Calculated properties

| Compound | Space group | Case | Method | Remark | E(α = 1 μm⁻¹) [eV] |
|---|---|---|---|---|---|
| RbPbIO$_{6}$ | P6$_{3}$22, hexagonal | gap: HSE06, wavelength: 589, thickness: 500 | r²SCAN with independent particles and HSE06's gap, where absorption reaches 1 per μm | by direct transitions alone, 0.85 eV above the indirect gap | 4.01 |
| half-Heusler ZrNiSn | F-43m | - | r²SCAN+rVV10 with independent particles and HSE06's gap, where absorption reaches 1 per μm | by direct transitions alone, 0.64 eV above the indirect gap | 1.23 |